Computed values

According to r2SCAN, the (001) La1 Pt2 Si2 surface in P4/nmm (outermost layer Si, subsurface 2 Pt) has an E_vac − E_F of 4.7 eV.
At the r2SCAN level, the (111) O1 Sc2 surface in Fd3̄m shows an E_vac − E_F of 3.7 eV.
At the r2SCAN level, the (111) Mo1 N2 Zr1 surface in Pnma shows an E_vac − E_F of 3.6 eV.
At the PBEsol level, the (110) surface of AuBe2 in I4/mmm shows an E_vac − E_F of 5.2 eV.
At the HSE06 level, aluminum at the platinum position (Al_Pt) (next to 6 S) in a sheet of Pt3 S5 Se1 (1 in 9) (remark: doubtful) shows an E_vac − E_F of 6.5 eV.
According to r2SCAN+SOC, the (100) Al1 Mg2 Pd5 surface in Pbam (5.4 Å film) has an E_vac − E_F of 4.0 eV.
According to r2SCAN+rVV10, the (100) Cl3 Cs1 Sb1 surface in Pm3̄m has an E_vac − E_F of 4.3 eV.
According to r2SCAN, a slab cut parallel to the (110) plane of Mg1 Sr2 Zn1 (about 14 Å thick (on the ordered crystal's own axes), with Hg for the outermost Zn) has an E_vac − E_F of 2.8 eV.
At the r2SCAN level, the (110) Cu4 Sc1 Ti2 surface in I4/mmm (outermost layer Cu4 Sc1 Ti2, subsurface Cu4 Sc1 Ti2) shows an E_vac − E_F of 4.2 eV.
According to r2SCAN, the (112̄0) Ca1 Pd6 Sb6 Sr2 Ti3 surface in P3̄m1 has an E_vac − E_F of 4.1 eV.
At the HISS level, the (110) Ir1 Nb3 Pt2 surface in P4/mmm (7.9 Å film) shows an E_vac − E_F of 4.5 eV.
At the r2SCAN level, the (001) Ba1 Ni2 P2 surface in I4/mmm (outermost layer a half layer of Ba, subsurface P) shows an E_vac − E_F of 1.6 eV.